Compound & Space group & Case & Functional & Remark & Result \\
\hline
RbAu(SeO$_4$)$_2$ & #12 & electrons as charge carriers & HSE06 + SOC & - & S (900 K, doping 1e+18 cm⁻³) -769 μV K⁻¹; S (900 K, doping 1e+19 cm⁻³) -570 μV K⁻¹; S (900 K, doping 1e+20 cm⁻³) -371 μV K⁻¹; S (900 K, doping 1e+21 cm⁻³) -166 μV K⁻¹ \\
BiTeI & #156 & electrons as charge carriers & HSE06 + SOC & - & S (900 K, doping 1e+18 cm⁻³) -128 μV K⁻¹; S (900 K, doping 1e+19 cm⁻³) -258 μV K⁻¹; S (900 K, doping 1e+20 cm⁻³) -137 μV K⁻¹ \\
BaCuSF & #129 & electrons as charge carriers & r2SCAN + SOC & - & S (900 K, doping 1e+18 cm⁻³) -567 μV K⁻¹; S (900 K, doping 1e+19 cm⁻³) -370 μV K⁻¹; S (900 K, doping 1e+20 cm⁻³) -183 μV K⁻¹ \\
LaAsO$_3$ & #11 & electrons as charge carriers & r2SCAN + SOC & - & S (900 K, doping 1e+18 cm⁻³) -731 μV K⁻¹; S (900 K, doping 1e+19 cm⁻³) -533 μV K⁻¹; S (900 K, doping 1e+20 cm⁻³) -337 μV K⁻¹; S (900 K, doping 1e+21 cm⁻³) -153 μV K⁻¹ \\
BaCu2SnS4 & C2 & electrons & HSE06 + SOC & - & S (900 K, doping 1e+18 cm⁻³) -515 μV K⁻¹; S (900 K, doping 1e+19 cm⁻³) -320 μV K⁻¹; S (900 K, doping 1e+20 cm⁻³) -147 μV K⁻¹; S (900 K, doping 1e+21 cm⁻³) -53 μV K⁻¹ \\
MgZn2O3 & Imm2 & electrons & r2SCAN + SOC & - & S (900 K, doping 1e+18 cm⁻³) -472 μV K⁻¹; S (900 K, doping 1e+19 cm⁻³) -277 μV K⁻¹; S (900 K, doping 1e+20 cm⁻³) -112 μV K⁻¹ \\
chalcopyrite CuAlS$_2$ & #122 & electrons as charge carriers & HSE06 + SOC & - & S (900 K, doping 1e+18 cm⁻³) -625 μV K⁻¹; S (900 K, doping 1e+19 cm⁻³) -428 μV K⁻¹; S (900 K, doping 1e+20 cm⁻³) -242 μV K⁻¹; S (900 K, doping 1e+21 cm⁻³) -95 μV K⁻¹ \\
BaSn(PO4)2 & C2/m & holes & r2SCAN + SOC & - & S (900 K, doping 1e+18 cm⁻³) 802 μV K⁻¹; S (900 K, doping 1e+19 cm⁻³) 604 μV K⁻¹; S (900 K, doping 1e+20 cm⁻³) 406 μV K⁻¹; S (900 K, doping 1e+21 cm⁻³) 210 μV K⁻¹ \\
Ga$_2$TeSe$_2$ & #9 & electrons as charge carriers & r2SCAN + SOC & - & S (900 K, doping 1e+18 cm⁻³) -648 μV K⁻¹; S (900 K, doping 1e+19 cm⁻³) -452 μV K⁻¹; S (900 K, doping 1e+20 cm⁻³) -272 μV K⁻¹; S (900 K, doping 1e+21 cm⁻³) -140 μV K⁻¹ \\
Cu2InGaO4 & P-3m1 & electrons & r2SCAN + SOC & The undoped crystal's own electrons and holes change the coefficient by 10 μV/K or more up to 10¹⁹ per cm³ at 900 K, and the second set's often at heavier doping and lower temperature too. Those values hang on the gap, and on giving electrons and holes the same relaxation time. r2SCAN usually makes a gap too narrow. HSE06 gives these bands a gap of 1.86 eV & S (900 K, doping 1e+18 cm⁻³) -296 μV K⁻¹; S (900 K, doping 1e+19 cm⁻³) -328 μV K⁻¹; S (900 K, doping 1e+20 cm⁻³) -162 μV K⁻¹ \\
Ba8SrB6N12 & Pm-3m & electrons & HSE06 + SOC & - & S (900 K, doping 1e+18 cm⁻³) -607 μV K⁻¹; S (900 K, doping 1e+19 cm⁻³) -412 μV K⁻¹; S (900 K, doping 1e+20 cm⁻³) -241 μV K⁻¹; S (900 K, doping 1e+21 cm⁻³) -123 μV K⁻¹ \\
Sr5Si3 & I4/mcm & holes & HSE06 + SOC & - & S (900 K, doping 1e+18 cm⁻³) 1 μV K⁻¹; S (900 K, doping 1e+19 cm⁻³) 3 μV K⁻¹; S (900 K, doping 1e+20 cm⁻³) 14 μV K⁻¹; S (900 K, doping 1e+21 cm⁻³) 53 μV K⁻¹ \\
CaBi$_2$O$_5$ & #63 & p-type transport & r2SCAN + SOC & The undoped crystal's own electrons and holes change the coefficient by 10 μV/K or more up to 10²¹ per cm³ at 300 K, up to 10²¹ at 600 K and up to 10²¹ at 900 K, and the second set's often at heavier doping and lower temperature too. Those values, of which some even have their sign reversed, hang on the overlap, and on giving electrons and holes the same relaxation time. r2SCAN can close a real gap. HSE06 gives these bands no gap & S (900 K, doping 1e+18 cm⁻³) -6 μV K⁻¹; S (900 K, doping 1e+19 cm⁻³) -6 μV K⁻¹; S (900 K, doping 1e+20 cm⁻³) -6 μV K⁻¹ \\
Mg$_2$AsPO$_7$ & #8 & electrons as charge carriers & HSE06 + SOC & - & S (900 K, doping 1e+18 cm⁻³) -545 μV K⁻¹; S (900 K, doping 1e+19 cm⁻³) -348 μV K⁻¹; S (900 K, doping 1e+20 cm⁻³) -165 μV K⁻¹ \\
B1 LaN & - & p-type transport & r2SCAN + SOC & The undoped crystal's own electrons and holes change the coefficient by 10 μV/K or more up to 10¹⁹ per cm³ at 300 K, up to 10²⁰ at 600 K and up to 10²⁰ at 900 K, and the second set's often at heavier doping and lower temperature too. Those values, of which some even have their sign reversed, hang on the gap, and on giving electrons and holes the same relaxation time. r2SCAN usually makes a gap too narrow. HSE06 gives these bands a gap of 0.65 eV & S (900 K, doping 1e+18 cm⁻³) -55 μV K⁻¹; S (900 K, doping 1e+19 cm⁻³) -43 μV K⁻¹; S (900 K, doping 1e+20 cm⁻³) 81 μV K⁻¹; S (900 K, doping 1e+21 cm⁻³) 176 μV K⁻¹ \\
Li$_2$CaSiO$_4$ & #121 & electrons as charge carriers & HSE06 + SOC & - & S (900 K, doping 1e+18 cm⁻³) -549 μV K⁻¹; S (900 K, doping 1e+19 cm⁻³) -352 μV K⁻¹; S (900 K, doping 1e+20 cm⁻³) -169 μV K⁻¹ \\
CsNa3Li12Ge4O16 & I4/m & holes & HSE06 + SOC & - & S (900 K, doping 1e+18 cm⁻³) 808 μV K⁻¹; S (900 K, doping 1e+19 cm⁻³) 610 μV K⁻¹; S (900 K, doping 1e+20 cm⁻³) 412 μV K⁻¹; S (900 K, doping 1e+21 cm⁻³) 217 μV K⁻¹ \\
Zr$_3$Ni$_2$Pd$_2$Sb$_4$ & #6 & p-type transport & r2SCAN + SOC & The undoped crystal's own electrons and holes change the coefficient by 10 μV/K or more up to 10²¹ per cm³ at 300 K, up to 10²¹ at 600 K and up to 10²¹ at 900 K, and the second set's often at heavier doping and lower temperature too. Those values, of which some even have their sign reversed, hang on the overlap, and on giving electrons and holes the same relaxation time. HSE06 gives these bands no gap & S (900 K, doping 1e+18 cm⁻³) -34 μV K⁻¹; S (900 K, doping 1e+19 cm⁻³) -34 μV K⁻¹; S (900 K, doping 1e+20 cm⁻³) -33 μV K⁻¹; S (900 K, doping 1e+21 cm⁻³) -21 μV K⁻¹ \\
Sr$_3$P$_6$O$_6$N$_8$ & #147 & electrons as charge carriers & r2SCAN + SOC & - & S (900 K, doping 1e+18 cm⁻³) -647 μV K⁻¹; S (900 K, doping 1e+19 cm⁻³) -450 μV K⁻¹; S (900 K, doping 1e+20 cm⁻³) -262 μV K⁻¹; S (900 K, doping 1e+21 cm⁻³) -114 μV K⁻¹ \\
Li$_2$CdGeO$_4$ & #31 & p-type transport & r2SCAN + SOC & - & S (900 K, doping 1e+18 cm⁻³) 860 μV K⁻¹; S (900 K, doping 1e+19 cm⁻³) 662 μV K⁻¹; S (900 K, doping 1e+20 cm⁻³) 464 μV K⁻¹; S (900 K, doping 1e+21 cm⁻³) 266 μV K⁻¹ \\
CuGePS & #160 & p-type transport & HSE06 + SOC & - & S (900 K, doping 1e+18 cm⁻³) -75 μV K⁻¹; S (900 K, doping 1e+19 cm⁻³) 358 μV K⁻¹; S (900 K, doping 1e+20 cm⁻³) 259 μV K⁻¹; S (900 K, doping 1e+21 cm⁻³) 102 μV K⁻¹ \\
RbPbPS$_4$ & #19 & electrons as charge carriers & r2SCAN + SOC & - & S (900 K, doping 1e+18 cm⁻³) -686 μV K⁻¹; S (900 K, doping 1e+19 cm⁻³) -488 μV K⁻¹; S (900 K, doping 1e+20 cm⁻³) -292 μV K⁻¹; S (900 K, doping 1e+21 cm⁻³) -117 μV K⁻¹ \\
Sr$_2$VN$_3$ & #15 & electrons as charge carriers & HSE06 + SOC & - & S (900 K, doping 1e+18 cm⁻³) -663 μV K⁻¹; S (900 K, doping 1e+19 cm⁻³) -465 μV K⁻¹; S (900 K, doping 1e+20 cm⁻³) -271 μV K⁻¹; S (900 K, doping 1e+21 cm⁻³) -103 μV K⁻¹ \\
Ba$_3$Mg$_2$Cu$_2$P$_4$ & #164 & electrons as charge carriers & r2SCAN + SOC & The undoped crystal's own electrons and holes change the coefficient by 10 μV/K or more up to 10¹⁸ per cm³ at 300 K, up to 10¹⁹ at 600 K and up to 10²⁰ at 900 K, and the second set's often at heavier doping and lower temperature too. Those values, of which some even have their sign reversed, hang on the gap, and on giving electrons and holes the same relaxation time. r2SCAN usually makes a gap too narrow. HSE06 gives these bands a gap of 0.72 eV & S (900 K, doping 1e+18 cm⁻³) 46 μV K⁻¹; S (900 K, doping 1e+20 cm⁻³) -208 μV K⁻¹; S (900 K, doping 1e+21 cm⁻³) -130 μV K⁻¹ \\
LaYO$_2$Te & #107 & electrons as charge carriers & HSE06 + SOC & - & S (900 K, doping 1e+18 cm⁻³) -755 μV K⁻¹; S (900 K, doping 1e+19 cm⁻³) -557 μV K⁻¹; S (900 K, doping 1e+20 cm⁻³) -358 μV K⁻¹; S (900 K, doping 1e+21 cm⁻³) -155 μV K⁻¹ \\
K3(SeO4)F & I4/mcm & holes & r2SCAN + SOC & - & S (900 K, doping 1e+18 cm⁻³) 848 μV K⁻¹; S (900 K, doping 1e+19 cm⁻³) 650 μV K⁻¹; S (900 K, doping 1e+20 cm⁻³) 452 μV K⁻¹; S (900 K, doping 1e+21 cm⁻³) 252 μV K⁻¹ \\
Dion–Jacobson layered perovskite CsLaNb$_2$O$_7$ & - & electrons as charge carriers & HSE06 + SOC & - & S (900 K, doping 1e+18 cm⁻³) -621 μV K⁻¹; S (900 K, doping 1e+19 cm⁻³) -423 μV K⁻¹; S (900 K, doping 1e+20 cm⁻³) -228 μV K⁻¹; S (900 K, doping 1e+21 cm⁻³) -59 μV K⁻¹ \\
SbP3O9 & Cc & holes & r2SCAN + SOC & The holes are so heavy that they may hop rather than move in bands, which the calculation assumes & S (900 K, doping 1e+18 cm⁻³) 793 μV K⁻¹; S (900 K, doping 1e+19 cm⁻³) 594 μV K⁻¹; S (900 K, doping 1e+20 cm⁻³) 395 μV K⁻¹; S (900 K, doping 1e+21 cm⁻³) 191 μV K⁻¹ \\
CuPtRhS$_4$ & #74 & electrons as charge carriers & r2SCAN + SOC & The undoped crystal's own electrons and holes change the coefficient by 10 μV/K or more up to 10¹⁸ per cm³ at 600 K and up to 10¹⁹ at 900 K, and the second set's often at heavier doping and lower temperature too. Those values hang on the gap, and on giving electrons and holes the same relaxation time. r2SCAN usually makes a gap too narrow. HSE06 gives these bands a gap of 1.32 eV & S (900 K, doping 1e+18 cm⁻³) -328 μV K⁻¹; S (900 K, doping 1e+19 cm⁻³) -376 μV K⁻¹; S (900 K, doping 1e+20 cm⁻³) -308 μV K⁻¹; S (900 K, doping 1e+21 cm⁻³) -140 μV K⁻¹ \\
AlN & F-43m & electrons & HSE06 + SOC & - & S (900 K, doping 1e+18 cm⁻³) -603 μV K⁻¹; S (900 K, doping 1e+19 cm⁻³) -406 μV K⁻¹; S (900 K, doping 1e+20 cm⁻³) -215 μV K⁻¹; S (900 K, doping 1e+21 cm⁻³) -70 μV K⁻¹ \\
MgGa$_2$GeN$_4$ & #121 & p-type transport & r2SCAN + SOC & - & S (900 K, doping 1e+18 cm⁻³) 813 μV K⁻¹; S (900 K, doping 1e+19 cm⁻³) 615 μV K⁻¹; S (900 K, doping 1e+20 cm⁻³) 417 μV K⁻¹; S (900 K, doping 1e+21 cm⁻³) 227 μV K⁻¹ \\
Sr$_2$LaSbO$_6$ & #14 & p-type transport & r2SCAN + SOC & - & S (900 K, doping 1e+18 cm⁻³) 844 μV K⁻¹; S (900 K, doping 1e+19 cm⁻³) 646 μV K⁻¹; S (900 K, doping 1e+20 cm⁻³) 448 μV K⁻¹; S (900 K, doping 1e+21 cm⁻³) 252 μV K⁻¹ \\